Computed values

Within EAM (force field), tetragonal CuPt (P4/mmm, No. 123) is found to have a lowest ω_opt(Γ) (< 0 if imaginary) of 152.9 cm-1.

Within r²SCAN, orthorhombic Mg2Ag7Sn2Bi (Cmmm, No. 65) is found to have an Ag 4d projected DOS at the Fermi level (states/eV per Ag atom) of 0.047, a Sn 5s projected DOS at the Fermi level (states/eV per Sn atom) of 0.050, a Sn 5p projected DOS at the Fermi level (states/eV per Sn atom) of 0.81, a Bi 6s projected DOS at the Fermi level (states/eV per Bi atom) of 0.042 and a Bi 6p projected DOS at the Fermi level (states/eV per Bi atom) of 0.55.

orthorhombic LiPdCrO4 (Imma, No. 74) was studied in HSE06, where its magnitude of the largest Cr magnetic moment within atomic spheres equals 2.44 μB.

trigonal CsCrGe2Cl8 (P-3, No. 147) was studied in r2SCAN+U+rVV10, where its E above hull equals 35 meV per atom and its density equals 3.20 g cm⁻³.

RbNaCdF6 (P312) (+1.5% shear strain between [11-20] and [0001]) was studied in CHGNet 0.3.0 (machine-learned potential), where its lowest ω_opt(Γ) (< 0 if imaginary) equals 16.88 cm-1.

Conduction electrons in tetragonal CaYAlO4 (I4mm, No. 107) was studied in r2SCAN + SOC, where its 600 K Seebeck coefficient when doped to 1e+18 carriers per cubic centimeter equals -518 uV/K, its 600 K Seebeck coefficient when doped to 1e+19 carriers per cubic centimeter equals -322 uV/K and its 600 K Seebeck coefficient when doped to 1e+20 carriers per cubic centimeter equals -142 uV/K.

Within r²SCAN, tetragonal Cu2MgSnTe4 (I-42m, No. 121) is found to have a bulk elastic modulus of 47 GPa.

Within HISS, Zr8OsRu (P-1) (+1.6% uniaxial strain along [001], other dimensions held) is found to have a D(E) averaged from about 0.2 eV below to about 0.2 eV above E_F of 0.893 states/eV per atom.

hexagonal Mn2Si (P6_3/mmc, No. 194) was studied in r²SCAN, where its bare intraband plasma frequency ħω_p equals 4.39 eV, its lowest of the three principal unscreened plasma energies equals 3.95 eV, its first (lowest) plasmon energy equals 19.97 eV, its negative of the ratio of the real to the imaginary part of the permittivity at 633 nm equals 0.01, its solar absorptivity of the opaque material equals 44 % and its visible light transmittance of a 10 nm film equals 27 %.

Within r²SCAN, tetragonal Ca2Pd5P2 (P4/mmm, No. 123) is found to have a rigidity modulus of 49.8 GPa, a Young's modulus of elasticity of 131 GPa, a Poisson ratio of 0.32, a density of 7.46 g cm⁻³, a bulk modulus of 119 GPa and an elastic anisotropy index Aᵁ of 0.22.

Within r2SCAN+U, Ni2SiO4 olivine is found to have a bulk elastic modulus of 162 GPa. In experiments on it, the bulk modulus is 165.3 GPa (olivine, single crystal, 298 K, adiabatic, Hill average of single-crystal constants, Brillouin scattering).

Within r²SCAN, BaLaCu2O5 (P4/mmm) is found to have a Drude plasma energy ħΩ_p of 0.58 eV, an RMS Fermi velocity of 1.66 ×10⁵ m/s, a ρ·λ of 258 ×10⁻¹⁶ Ω m², a plasma frequency along the direction where it is lowest of 0.19 eV, a largest intraband plasma frequency of 0.70 eV and a ρ_0λ along the best axis of 181 ×10⁻¹⁶ Ω m².

tetragonal Sr2Pt4CuP3 (P-4m2, No. 115) was studied in r²SCAN, where its Drude plasma energy ħΩ_p equals 4.17 eV, its RMS Fermi velocity equals 5.50 ×10⁵ m/s, its ρ·λ equals 15.9 ×10⁻¹⁶ Ω m², its plasma frequency along the direction where it is lowest equals 2.98 eV, its largest intraband plasma frequency equals 4.66 eV and its ρ_0λ along the best axis equals 12.7 ×10⁻¹⁶ Ω m².

orthorhombic BaRh2Zn5 (Immm, No. 71) was studied in r²SCAN, where its zz component of the Ba electric-field-gradient tensor in its principal axis system equals -9.29 ×10²¹ V/m², its EFG asymmetry parameter η at the Ba site equals 0.52, its absolute value of eQV_zz/h at the barium nucleus equals 53.0 MHz, its Ba NQR frequency ν_NQR (highest line) equals 27.7 MHz, its zz component of the Rh electric-field-gradient tensor in its principal axis system equals 1.26 ×10²¹ V/m² and its EFG asymmetry parameter η at the Rh site equals 0.45.

La3YAl2 (Pmc21) was studied in r²SCAN, where its Im ε_inter at ħω = 3 eV equals 12 and its Im ε_inter at ħω = 5 eV equals 5.1.

triclinic Bi2Au5F21 (P-1, No. 2) was studied in r2SCAN shifted to the HSE06 gap, where its photon energy hν at the 1 per micron onset of direct absorption equals 3.78 eV, its theoretical E_onset − E_g equals 0.19 eV, its photon energy hν at the 10 per micron onset of direct absorption equals 4.22 eV, its direct absorption coefficient at 589 nm equals 0.00 per μm and its η_max of an ideal 0.5 μm thick solar cell (direct transitions only) equals 0.3 %.

orthorhombic Zn3Ti2O7 (Cmc2_1, No. 36) was studied in r²SCAN, where its CBM effective mass equals 2.30 m_e.

Within r2SCAN+rVV10, triclinic Li2PbPaCl8 (P-1, No. 2) is found to have an E_VBM − E_VBM(opposite spin) of 2.20 eV and a width of the fully spin-polarized energy window above the CBM of 0.32 eV.

Within Boltzmann equation in the hybrid HSE06, orthorhombic Li2MnGeO4 (Pmn2_1, No. 31) is found to have a relative weight of the Wigner coherence term in κ_lat at 300 K (BTE with the HSE06 hybrid functional) of 2.50 % and a mean relative phonon linewidth at 300 K (BTE, HSE06) of 1.41 %.

Within HSE06 + SOC, holes in LiTaO3 (P213) is found to have a 300 K Seebeck coefficient when doped to 1e+18 carriers per cubic centimeter of 797 uV/K, a 300 K Seebeck coefficient when doped to 1e+19 carriers per cubic centimeter of 599 uV/K, a 300 K Seebeck coefficient when doped to 1e+20 carriers per cubic centimeter of 401 uV/K and a 300 K Seebeck coefficient when doped to 1e+21 carriers per cubic centimeter of 209 uV/K.

SrPd2Si2 (I4/mmm) was studied in r²SCAN, where its small-sphere absorption in water over the 400–700 nm range equals 34 μm²/μm³ and its small-sphere absorption in water over the 700–1350 nm range equals 6.3 μm²/μm³.

AgMgF3 (R-3) was studied in r²SCAN, where its distance between the nearest magnesium and fluorine atoms equals 1.97 Å and its distance between the nearest silver and fluorine atoms equals 2.39 Å.

orthorhombic HfSe3 (Cmcm, No. 63) was studied in rev-vdW-DF2, where its volume equals 24 A^3/atom.

Within HSE06, SrAl2Si2O8 (P-3) (on the lattice of BaAl2Si2O8) is found to have a theoretical band-gap energy of 6.5 eV.

Within r²SCAN, monoclinic BaNbO(IO3)5 (Cc, No. 9) is found to have an occupation n_2p per O atom of 4.9 and an occupied O 2p band center relative to the valence band maximum of -2.14 eV.

Within r2SCAN+rVV10 with HSE06 band edges, monolayer BiOBr on Nb(110) (remark: this method failed a lab check: a barrier's change between two contacts, against spectra) is found to have a p-type Schottky barrier of 3.763 eV.

amorphous Zr0.63Ta0.37 was studied in r²SCAN (remark: a learned potential made the glass; some cells are partly ordered), where its density equals 9.64 g cm⁻³.

Within HSE06, lanthanum replacing barium (LaBa) in monoclinic BaSb2Se4 (P2_1/c, No. 14) (site 4e at 0.34 0.7 0.9) (remark: further charges may be stable) is found to have a (+1/0) defect level above the top of the valence band of 1.63 eV and a donor ionization energy (+1/0) of 0.01 eV.

orthorhombic Na3PaO4 (Fmmm, No. 69) was studied in r²SCAN, where its C11 equals 151 GPa, its C12 equals 41.9 GPa, its C13 equals 65.6 GPa, its C22 equals 82.0 GPa, its C23 equals 35.1 GPa and its C33 equals 192 GPa.

C9H16O3 (P21) was studied in r2SCAN+rVV10, where its mean C Bader volume equals 7.7 Å3, its mean H Bader volume equals 6.4 Å3 and its mean O Bader volume equals 15.4 Å3.

Within r²SCAN, γ-Li3PS4 is found to have an rms atomic displacement of lithium per Cartesian direction at 298 K of 0.158 Å, an rms atomic displacement of phosphorus per Cartesian direction at 298 K of 0.107 Å and an rms atomic displacement of sulfur per Cartesian direction at 298 K of 0.129 Å.

monoclinic AlGaTeSe2 (Cm, No. 8) was studied in r2SCAN+D3(BJ), where its Γ-point frequency of the computational cell's topmost phonon branch equals 345.9 cm-1.